Calculated properties

We ran r2SCAN with HSE06 band edges on a N substitutional on Si in orthorhombic barium silicide (4c site (0.2, 0.25, 0.47), most favorable growth conditions for this defect) (remark: further charges may be stable) and found that its ΔHf (EF = E_VBM + Eg/2) is 2.17 eV.

When interstitial Ga in cuspidine-type Pr4Ga2O9 (optimal growth conditions for forming the defect) is calculated with r2SCAN with HSE06 band edges (remark: further charges may be stable), the ΔHf (EF = E_VBM + Eg/2) is 0.02 eV.

When interstitial H in MgSnAsP [I212121] (in the growth that favours it most) is calculated with r2SCAN+rVV10 with HSE06 band edges, the ΔHf (EF = E_VBM + Eg/2) is 1.32 eV.

When Zn on In's site in Zn3In2Se6 [R3] (site 3a at 0 0 0.5, in the growth that favours it most) is calculated with r2SCAN+rVV10 with HSE06 band edges, the ΔHf (EF = E_VBM + Eg/2) is 0.28 eV.

When a Cl substitutional on O in tetragonal lithium metaborate (optimal growth conditions for forming the defect) is calculated with r2SCAN with HSE06 band edges, the ΔHf (EF = E_VBM + Eg/2) is 3.90 eV.

We ran r2SCAN+rVV10 with HSE06 band edges on a Sc-on-Y antisite defect in Rb2YScTe4 [P2/m] (optimal growth conditions for forming the defect) and found that its ΔHf (EF = E_VBM + Eg/2) is -0.04 eV.

When Ca on Ag's site in CaLaAgTe3 [P21/m] (in the growth that favours it most) is calculated with r2SCAN+rVV10 with HSE06 band edges, the ΔHf (EF = E_VBM + Eg/2) is 1.87 eV.

When a C substitutional on N in Hf3O3N2 [Cmcm] (optimal growth conditions for forming the defect) is calculated with r2SCAN with HSE06 band edges, the ΔHf (EF = E_VBM + Eg/2) is 2.43 eV.

We ran r2SCAN with HSE06 band edges on a Mo monovacancy in Bi10Mo3O24 [C2] (4c site (0.13, 0.96, 0.93), most favorable growth conditions for this defect) (remark: further charges may be stable; From another starting structure this defect rearranged the whole cell, so a lower form exists, its energies are upper limits, and its levels may be wrong) and found that its ΔHf (EF = E_VBM + Eg/2) is 4.26 eV.

We ran r2SCAN+rVV10 with HSE06 band edges on a Sr substitutional on Ag in KAgHfTe2Se [P2_1/m] (optimal growth conditions for forming the defect) and found that its ΔHf (EF = E_VBM + Eg/2) is 2.57 eV.

We ran r2SCAN with HSE06 band edges on a N substitutional on O in PbTi3O7 [P2_1/m] (Wyckoff position 2e (0.36, 0.25, 0.48), at the chemical potential limit most favorable to the defect) and found that its ΔHf (EF = E_VBM + Eg/2) is 2.02 eV.

We ran r2SCAN with HSE06 band edges on a N substitutional on O in spodumene (LiAlSi2O6) (at (0.11, 0.42, 0.14), Wyckoff 8f, defect E_form minimized over allowed chemical potentials) (remark: further charges may be stable) and found that its ΔHf (EF = E_VBM + Eg/2) is 1.69 eV.

We ran r2SCAN with HSE06 band edges on a N substitutional on S in calcium gallium sulfide [Fddd] (32h site at (0.0, 0.34, 0.5), under the most favorable growth conditions for the defect) and found that its ΔHf (EF = E_VBM + Eg/2) is 1.89 eV.

When a S substitutional on N in tin(II) oxide carbodiimide [Pccn] (chemical potentials set by the host's decomposition products) is calculated with r2SCAN with HSE06 band edges (remark: further charges may be stable), the ΔHf (EF = E_VBM + Eg/2) is 2.47 eV.

We ran r2SCAN with HSE06 band edges on Er on In's site in In2Si2O7 [C2/m] (in the growth that favours it most) and found that its ΔHf (EF = E_VBM + Eg/2) is 0.09 eV.

When a Li substitutional on Ca in CaY2O4 [Cmcm] (optimal growth conditions for forming the defect) is calculated with r2SCAN with HSE06 band edges, the ΔHf (EF = E_VBM + Eg/2) is 0.41 eV.

We ran r2SCAN with HSE06 band edges on interstitial H in tellurium(IV) oxide [Fdd2] (optimal growth conditions for forming the defect) and found that its ΔHf (EF = E_VBM + Eg/2) is 0.61 eV.

We ran r2SCAN with HSE06 band edges on Ni on Ag's site in Ag3NSeO3 [R3c] (in equilibrium with the phases into which the crystal would decompose) and found that its ΔHf (EF = E_VBM + Eg/2) is 1.48 eV.

When an Er substitutional on Hg in Cu2HgSnSe3S [Cm] (optimal growth conditions for forming the defect) is calculated with r2SCAN with HSE06 band edges, the ΔHf (EF = E_VBM + Eg/2) is 1.08 eV.

We ran r2SCAN with HSE06 band edges on an O monovacancy in alpha-zinc metaphosphate (at (0.15, 0.49, 0.46), Wyckoff 8f, defect E_form minimized over allowed chemical potentials) (remark: further charges may be stable) and found that its ΔHf (EF = E_VBM + Eg/2) is 1.67 eV.

When a F substitutional on O in Sr6CaHf(BO3)6 [R-3] (at (0.01, 0.26, 0.19), Wyckoff 18f, defect E_form minimized over allowed chemical potentials) is calculated with r2SCAN with HSE06 band edges (remark: further charges may be stable), the ΔHf (EF = E_VBM + Eg/2) is 0.64 eV.

When interstitial H in lanthanum oxyselenide [P-3m1] (optimal growth conditions for forming the defect) is calculated with r2SCAN with HSE06 band edges, the ΔHf (EF = E_VBM + Eg/2) is 1.21 eV.

We ran r2SCAN with HSE06 band edges on Ga vacancy in CuGa2AsSe2 [I-4m2] (in the growth that favours it most) (remark: further charges may be stable) and found that its ΔHf (EF = E_VBM + Eg/2) is 2.25 eV.

We ran r2SCAN with HSE06 band edges on a W substitutional on Si in zinc-blende GeSi (optimal growth conditions for forming the defect) (remark: further charges may be stable) and found that its ΔHf (EF = E_VBM + Eg/2) is 4.55 eV.